First-principles data

| Formula | Symmetry | Theory | Result |
|---|---|---|---|
| WRe2S2Se4 | P3m1, trigonal | rev-vdW-DF2 | volume of the conventional unit cell (9 atoms) 176.4 Å³ |
| Co4N (tetracobalt nitride) | P-43m, cubic | GGA-PBEsol | volume of the conventional unit cell 49.92 Å³; number of atoms in the cell 5 |
| TiRh3 | P63/mmc | r2SCAN+SOC | volume of the conventional unit cell (8 atoms) 111.9 Å³ |
| Hf3Co2Ir | P4/mmm, tetragonal | r²SCAN | volume of the conventional unit cell (Z = 1) 98.88 Å³ |
| rock-salt calcium selenide | - | SevenNet-l3i5 (machine-learned potential) | volume of the conventional unit cell 212.5 Å³; number of formula units Z 4 |
| YTiFe4 | F-43m, cubic | PET-OMat-S (machine-learned potential) | volume of the conventional unit cell 346.3 Å³; number of atoms in the cell 24; volume per atom 14.43 Å³ |
| CeRu4P12 | Im-3, cubic | LAK | volume of the conventional unit cell (Z = 2) 534.5 Å³ |
| GeBiInTe4 | I-4m2, tetragonal | PET-OMAD-S (machine-learned potential) | volume of the conventional unit cell (14 atoms) 429.4 Å³ |